Calculated properties

r2SCAN with spin–orbit coupling gives BeCdSn$_{2}$P$_{4}$ (I$\bar{4}$) a r2SCAN band gap with spin-orbit coupling of 1.14 eV. r2SCAN with spin–orbit coupling predicts that C$_{15}$H$_{9}$NO$_{6}$ (P$\bar{1}$) has a r2SCAN band gap with spin-orbit coupling of 1.84 eV. r2SCAN with spin–orbit coupling predicts that RbLiTiS$_{3}$ (C2/c) has a r2SCAN band gap with spin-orbit coupling of 1.43 eV. r2SCAN with spin–orbit coupling predicts that TlAgCa$_{2}$Br$_{6}$ (R3) has a r2SCAN band gap with spin-orbit coupling of 3.60 eV.